- In<sub>4</sub>NAs<sub>3</sub> [Amm2], -2.25% (001) biaxial strain, out-of-plane dimension fixed: DFT (r2SCAN) (remark: without LO-TO splitting) highest-frequency Γ mode without LO–TO splitting 462 cm-1
- Pb<sub>3</sub>Hg<sub>2</sub>Se<sub>2</sub>Te<sub>3</sub> [R3m]: PET-OMAD-S (machine-learned potential) (remark: without LO-TO splitting) highest-frequency Γ mode without LO–TO splitting 128 cm-1
- CoMn<sub>2</sub>Ti<sub>2</sub>S<sub>8</sub> [C2/m]: DFT (r2SCAN) (remark: without LO-TO splitting) highest-frequency Γ mode without LO–TO splitting 362 cm-1
- Rb2TlGaSe6 [Cm]: DFT (r2SCAN) (remark: without LO-TO splitting) highest-frequency Γ mode without LO–TO splitting 174 cm-1
- NbPt<sub>2</sub> [Fd-3m]: MACE-MPA-0 (machine-learned potential) (remark: without LO-TO splitting) highest-frequency Γ mode without LO–TO splitting 271 cm-1
- GdSc<sub>2</sub>ZnN [P4/mmm]: DFT (r2SCAN) (remark: without LO-TO splitting) highest-frequency Γ mode without LO–TO splitting 437 cm-1
- Cd<sub>3</sub>BeN<sub>2</sub>O [P4/mmm]: DFT (PBEsol) (remark: without LO-TO splitting) highest-frequency Γ mode without LO–TO splitting 1188 cm-1
- RbLuSe<sub>2</sub> [R-3m]: r²SCAN+rVV10 (remark: without LO-TO splitting) highest-frequency Γ mode without LO–TO splitting 178 cm-1
- SrNiTeO<sub>6</sub> [P312], +3.6% (0001) biaxial strain: DFT (PBEsol) (remark: without LO-TO splitting) highest-frequency Γ mode without LO–TO splitting 653 cm-1
- tetragonal CHN [I4mm], under an applied pressure of 0.5 GPa: DFT (LDA) (remark: without LO-TO splitting) highest-frequency Γ mode without LO–TO splitting 2873 cm-1
- Ti4NiAu [P4/mmm]: DFT (r2SCAN) (remark: without LO-TO splitting) highest-frequency Γ mode without LO–TO splitting 318 cm-1
- dinickel boride [I4/mcm], -1% (001) biaxial strain: DFT (r2SCAN) (remark: without LO-TO splitting) highest-frequency Γ mode without LO–TO splitting 514 cm-1
- HgZn3SeTe3 [R3m], at 3 GPa: PBEsol+D3(BJ) (remark: without LO-TO splitting) highest-frequency Γ mode without LO–TO splitting 250 cm-1
- Ti<sub>5</sub>W<sub>3</sub> [P4/mmm]: DFT (PBEsol) (remark: without LO-TO splitting) highest-frequency Γ mode without LO–TO splitting 278 cm-1
- Rb<sub>2</sub>CdBr<sub>4</sub> [I4/mmm]: DFT (PBEsol) (remark: without LO-TO splitting) highest-frequency Γ mode without LO–TO splitting 165 cm-1
- CaTlO6Br [P312]: r²SCAN+D3(BJ)-ATM (remark: without LO-TO splitting) highest-frequency Γ mode without LO–TO splitting 644 cm-1
- calcium orthovanadate [R-3m]: DFT (r2SCAN) (remark: has imaginary modes; without LO-TO splitting) highest-frequency Γ mode without LO–TO splitting 931 cm-1
- Bi<sub>3</sub>TeO<sub>7</sub> [C222<sub>1</sub>]: DFT (r2SCAN) (remark: has imaginary modes; without LO-TO splitting) highest-frequency Γ mode without LO–TO splitting 598 cm-1
- CsRb<sub>2</sub>InBr<sub>3</sub>Cl [Pm], +0.8% (001) biaxial strain: DFT (r2SCAN) (remark: without LO-TO splitting) highest-frequency Γ mode without LO–TO splitting 135 cm-1
- ZnAl<sub>10</sub>O<sub>16</sub> [R3m]: r²SCAN0 (remark: without LO-TO splitting) highest-frequency Γ mode without LO–TO splitting 918 cm-1
- rubidium hydrogen selenate [P2<sub>1</sub>2<sub>1</sub>2<sub>1</sub>]: DFT (r2SCAN) (remark: without LO-TO splitting) highest-frequency Γ mode without LO–TO splitting 2715 cm-1
- C12H6KN4O2S [P21/m]: r²SCAN+rVV10 (remark: has imaginary modes; without LO-TO splitting) highest-frequency Γ mode without LO–TO splitting 3204 cm-1
- CsBa2SiO4F [I4/mcm]: DFT (r2SCAN) (remark: without LO-TO splitting) highest-frequency Γ mode without LO–TO splitting 879 cm-1
- MnCo [Pm-3m]: MEAM (force field) (remark: without LO-TO splitting) highest-frequency Γ mode without LO–TO splitting 227 cm-1
- CdHgBe<sub>2</sub>Te<sub>4</sub> [P3m1]: DFT (r2SCAN) (remark: without LO-TO splitting) highest-frequency Γ mode without LO–TO splitting 479 cm-1
- full-Heusler TaFe2Al [Fm-3m]: DFT (r2SCAN) (remark: without LO-TO splitting) highest-frequency Γ mode without LO–TO splitting 349 cm-1
- Hf<sub>2</sub>S<sub>3</sub>Se [C2/m]: r²SCAN+D3(BJ) (remark: without LO-TO splitting) highest-frequency Γ mode without LO–TO splitting 324 cm-1
- K<sub>2</sub>NaH<sub>2</sub>F [Cm]: DFT (PBEsol) (remark: without LO-TO splitting) highest-frequency Γ mode without LO–TO splitting 878 cm-1
- FeCo<sub>2</sub>Sn<sub>4</sub> [I4/mmm]: DFT (r2SCAN) (remark: doubtful; without LO-TO splitting) highest-frequency Γ mode without LO–TO splitting 224 cm-1
- NiAs-type SnCu [P6<sub>3</sub>/mmc], +1.2% (10-10) biaxial strain: DFT (PBEsol) (remark: without LO-TO splitting) highest-frequency Γ mode without LO–TO splitting 221 cm-1
- nickel digermanide [Pnnm]: PET-OMat-S (machine-learned potential) (remark: without LO-TO splitting) highest-frequency Γ mode without LO–TO splitting 265 cm-1
- RbNaZnS<sub>2</sub> [C2/c]: DFT (r2SCAN) (remark: without LO-TO splitting) highest-frequency Γ mode without LO–TO splitting 327 cm-1